DFT results

| crystal | symmetry | method | result |
|---|---|---|---|
| LaSi (lanthanum monosilicide) | #63 | r²SCAN | unit-cell volume (16 atoms) 412.8 Å³; volume per atom 25.80 Å³ |
| Ag2S3Si | #36 | r²SCAN | unit-cell volume (24 atoms) 509.8 Å³ |